Sn3GeO8 (space group P-4m2)
functional: DFT-PBEsol
unit cell volume: 155.6 Å³
number of formula units Z: 1

orthorhombic CsHgSbSe$_{3}$ (space group #36)
functional: DFT (LDA)
unit cell volume (24 atoms): 714.0 Å³

rhombohedral MgMnSe$_{2}$ (space group #160)
functional: DFT-PBE
remark: not the ground state
unit cell volume (hexagonal axes): 316.1 Å³
number of atoms in the cell: 12

MnP-type PdSi (space group Pnma)
functional: DFT-PBEsol
unit cell volume: 116.3 Å³
number of atoms in the cell: 8
volume per atom: 14.54 Å³

PbMo4Re2Se8 (space group P-1)
functional: r2SCAN+rVV10
unit cell volume (Z = 1): 315.2 Å³
volume per atom: 21.01 Å³

orthorhombic GeHfO$_{4}$ (space group #65)
functional: SevenNet-l3i5 (machine-learned potential)
unit cell volume (Z = 2): 134.7 Å³

CaSc3Rh8Ga4 (space group Pm-3m)
functional: DFT-r2SCAN
unit cell volume (16 atoms): 241.1 Å³

tetragonal AgAlCl$_{4}$ (space group #82)
functional: DFT-r2SCAN
unit cell volume: 338.3 Å³
number of atoms in the cell: 12